Calculated properties

- BaCuGe (P63/mmc), spin-orbit: if heavy: r2SCAN with the coupling to phonons Sommerfeld coefficient γ (r2SCAN, SOC-corrected where applicable) 7.52 mJ/(mol K²)
- Zr3BN (Cmcm): r2SCAN with the coupling to phonons Sommerfeld coefficient γ (r2SCAN, SOC-corrected where applicable) 9.10 mJ/(mol K²)
- Sc5GeS4 (I4/m): r2SCAN with the coupling to phonons Sommerfeld coefficient γ (r2SCAN, SOC-corrected where applicable) 14.21 mJ/(mol K²)
- CaIn7 (Fm-3m): r2SCAN with the coupling to phonons Sommerfeld coefficient γ (r2SCAN, SOC-corrected where applicable) 20.43 mJ/(mol K²)
- Al2B3 (R-3m): r2SCAN with the coupling to phonons Sommerfeld coefficient γ (r2SCAN, SOC-corrected where applicable) 2.56 mJ/(mol K²)
- Y2GeSe (R-3m): r2SCAN with the coupling to phonons Sommerfeld coefficient γ (r2SCAN, SOC-corrected where applicable) 1.30 mJ/(mol K²)
- AcPb3 intermetallic (R-3m): Eliashberg theory (on r2SCAN's linear response, with PBEsol's spin-orbit correction) Sommerfeld coefficient γ (r2SCAN, SOC-corrected where applicable) 13.39 mJ/(mol K²), r2SCAN superconducting critical temperature from the anisotropic Eliashberg equations with any spin–orbit coupling (SOC) correction applied 4.6 K, electron-phonon coupling constant λ 1.18, isotropic Migdal–Eliashberg critical temperature 4.6 K, relative width of the superconducting gap distribution on the Fermi surface in r2SCAN, with any spin-orbit coupling correction 11 %, clean-limit λL (r2SCAN, SOC-corrected where applicable) 98 nm
- Zr8Tc (C2/m), spin-orbit: if heavy: r2SCAN with the coupling to phonons Sommerfeld coefficient γ (r2SCAN, SOC-corrected where applicable) 31.22 mJ/(mol K²)
- MgTaRu2 intermetallic (Fm-3m): Eliashberg theory (on r2SCAN's linear response, with PBEsol's spin-orbit correction) Sommerfeld coefficient γ (r2SCAN, SOC-corrected where applicable) 9.11 mJ/(mol K²), r2SCAN superconducting critical temperature from the anisotropic Eliashberg equations with any spin–orbit coupling (SOC) correction applied 0.2 K, λep (r2SCAN, with any SOC correction) 0.36, Tc (iso. Eliashberg, r2SCAN, incl. any SOC correction) 0.0 K, twice the first moment of the Eliashberg function α²F(ω) 145 meV², logarithmic average phonon frequency ω_log in r2SCAN, including any spin-orbit correction 17.9 meV